compound	space group	system	theory	remark	highest optical phonon frequency at Γ [cm^-1]
MgNbPt2	P4/mmm	-	AM05	without LO-TO splitting	302
ordered In<sub>0.375</sub>Ga<sub>0.375</sub>Al<sub>0.25</sub>Sb	R3m	-	r2SCAN	without LO-TO splitting	320
LaMg<sub>2</sub>Ni<sub>9</sub>	R-3m	-	r2SCAN	without LO-TO splitting	323
MnCrSbF<sub>6</sub>	C2/c	-	r²SCAN+U	without LO-TO splitting	501
Cs<sub>2</sub>LiFe(CN)<sub>6</sub>	Fm-3m	-	r2SCAN	has imaginary modes; without LO-TO splitting	2196
In5Ga2As3Bi4	R3m	-	PET-MAD-S 1.6 (machine-learned potential)	without LO-TO splitting	234
BAl<sub>2</sub>N<sub>2</sub>As	P3m1	-	PET-OMAD-S (machine-learned potential)	without LO-TO splitting	900
Mg<sub>2</sub>Cd<sub>2</sub>Zn<sub>3</sub>S<sub>7</sub>	Cm	-	MACE-MPA-0 (machine-learned potential)	without LO-TO splitting	359
RuAu<sub>3</sub>	P-6m2	-	SevenNet-0 (machine-learned potential)	without LO-TO splitting	289
Cs2H2FBr3	Fmm2	on the lattice of Cs2H2FCl3	optB88-vdW	without LO-TO splitting	2433
ZrZnGa	F-43m	-	vdW-DF-cx	without LO-TO splitting	243
OsGa<sub>3</sub>	P4<sub>2</sub>/mnm	under biaxial strain of -2.4% in the (001) plane	PBEsol	without LO-TO splitting	345